Task: estimate the r²SCAN+rVV10 result for Al$_8$Ge (I4/mmm, #139).
Answer: conventional cell volume 289.3 Å³ and number of formula units Z 2

Task: estimate the DFT-r2SCAN result for FeCuAl (P4/nmm).
Answer: volume of the unit cell (Z = 2) 73.92 Å³

Q: What does DFT-r2SCAN give for Cr$_2$Pt$_6$B (Fm$\bar{3}$m, #225)?
A: The unit cell volume (Z = 4) is 521.3 Å³.

Q: What does DFT-r2SCAN give for BaAl2Te4 (I422)?
A: The unit cell volume is 505.0 Å³ and the number of atoms in the cell is 14.

Q: What does MACE-MPA-0+D3(BJ) (machine-learned potential) give for W$_2$Mo$_2$S$_7$Se (P3m1, #156)?
A: The unit cell volume is 217.4 Å³ and the number of formula units Z is 1.

Task: estimate the TM result for CdPt$_5$Sb (P4/mmm, #123).
Answer: unit cell volume (7 atoms) 120.0 Å³

Q: What does MACE-MPA-0 (machine-learned potential) give for Na$_2$PbSnO$_4$ (P$\bar{6}$m2, #187)?
A: The volume of the conventional unit cell (8 atoms) is 129.8 Å³.

Q: What does DFT-r2SCAN give for Zr5Ti3Se8 (Cm)?
A: The cell volume V is 626.4 Å³, the number of formula units Z is 2 and the volume per atom is 19.57 Å³.

Task: estimate the DFT-PBE result for D019 Co$_3$Pt (P6$_3$/mmc, #194).
Answer: cell volume (Z = 2) 97.92 Å³

Task: estimate the DFT-r2SCAN result for Sc$_3$Cu$_3$SiGe$_2$ (P$\bar{6}$2m, #189).
Answer: cell volume 142.5 Å³ and number of formula units Z 1

Task: estimate the DFT-r2SCAN result for Ag$_2$NiSn (Pm, #6).
Answer: unit cell volume 134.8 Å³ and number of formula units Z 2

Q: What does PET-OMat-S (machine-learned potential) give for Ru$_5$Pt$_3$Al$_8$ (Pm$\bar{3}$m, #221)?
A: The volume of the unit cell is 219.9 Å³ and the number of atoms in the cell is 16.

Task: estimate the r²SCAN+rVV10 result for Tb$_4$SiBr$_6$ (Pbam, #55).
Answer: unit cell volume 732.4 Å³ and number of formula units Z 2

Q: What does MACE-MPA-0+D3(BJ) (machine-learned potential) give for MoSSe (P$\bar{3}$m1, #164)?
A: The cell volume is 114.1 Å³, the number of formula units Z is 2 and the volume per atom is 19.02 Å³.

Task: estimate the EAM (force field) result for CoAg (Fdd2).
Answer: volume of the conventional unit cell 456.8 Å³, number of atoms in the cell 32 and volume per atom 14.28 Å³

Task: estimate the DFT-r2SCAN result for CuInVO$_5$ (P2$_1$/c, #14).
Answer: conventional cell volume 793.6 Å³, number of formula units Z 8 and volume per atom 12.40 Å³